Q: What does the free ion's multiplets give for LiPrPtSn in F-43m, No. 216?
A: The 300 K effective moment of the f-block ion in the free-ion limit is 3.6 μ_B.

Q: What does the free ion's multiplets give for C2CoPu in Amm2, No. 38?
A: The 300 K effective moment of the f-block ion in the free-ion limit is 1.4 μ_B.